Simulation summary

GeC in R-3m by PBEsol -> unit cell volume (hexagonal axes, 12 atoms) 146.9 Å³
yttrium copper zinc silicide Y3CuZn3Si2 in P-62m by r2SCAN -> volume of the conventional unit cell (Z = 1) 167.9 Å³, volume per atom 18.65 Å³
uranium nitride UN in R-3m by r2SCAN -> unit-cell volume (hexagonal axes, 6 atoms) 88.80 Å³
In5N3Sb2 in R-3m by HSE06 -> volume of the conventional unit cell (hexagonal axes, Z = 3) 552.6 Å³
vanadium zinc aluminum nitride V4ZnAlN2 in P-6m2 by r²SCAN+D3(BJ)-ATM+SOC -> unit cell volume (Z = 1) 91.10 Å³
HfZr3Si4Se4 in I4mm by r2SCAN -> unit-cell volume 456.3 Å³, number of formula units Z 2, volume per atom 19.01 Å³
lanthanum platinum palladium phosphide La2PtPdP2 in P-6m2 by LDA -> cell volume V (Z = 1) 120.8 Å³
C2H6MnO6P2 in P-1 by r²SCAN+rVV10 -> unit cell volume 319.6 Å³, number of formula units Z 2, volume per atom 9.400 Å³
half-Heusler ScPtSb by LDA -> conventional cell volume (Z = 4) 246.8 Å³
BaSrZnWO6 in F-43m by r²SCAN0+SOC -> unit cell volume 511.0 Å³, number of atoms in the cell 40
TiSi5Mo2Ru4 in I4/mmm by PET-OMAD-S (machine-learned potential) -> volume of the conventional unit cell 311.4 Å³, number of atoms in the cell 24
copper gallium aluminum sulfide Cu2GaAlS4 in I-4 by r2SCAN -> unit-cell volume (16 atoms) 295.5 Å³
Sr3InGaSn2 in Imm2 by MACE-MPA-0 (machine-learned potential) -> unit cell volume (14 atoms) 457.7 Å³, volume per atom 32.69 Å³
TaW in Cmme by PBEsol -> unit-cell volume 132.6 Å³, number of atoms in the cell 8
SrBON in P21/c by r2SCAN -> cell volume 613.0 Å³, number of atoms in the cell 48
Ho-Ir-Al compound Ho2Ir2Al in Immm by r2SCAN -> unit cell volume (10 atoms) 197.8 Å³
gallium aluminum antimonide GaAlSb2 in R3m by r2SCAN -> volume of the unit cell (hexagonal axes) 350.6 Å³, number of formula units Z 3
Mo2STe3 in Pm by rev-vdW-DF2 -> volume of the conventional unit cell 143.2 Å³, number of formula units Z 1
V-Mo-W compound V3MoW in Cmcm by r²SCAN+SOC -> unit cell volume 282.9 Å³, number of atoms in the cell 20
indium selenide In2Se in P-3m1 by PBEsol -> unit-cell volume (Z = 1) 78.66 Å³
kappa-Co3AlC by r2SCAN -> unit cell volume 50.21 Å³, number of formula units Z 1
Mg3SSe2 in Immm by PBEsol -> cell volume (12 atoms) 231.0 Å³, volume per atom 19.25 Å³
K5Ga2O5(NO3) in P-62c by r2SCAN -> unit cell volume (Z = 2) 518.1 Å³
potassium magnesium tungsten oxide K2Mg2W2O9 in P321 by r²SCAN+rVV10 -> unit cell volume (Z = 1) 199.7 Å³, volume per atom 13.31 Å³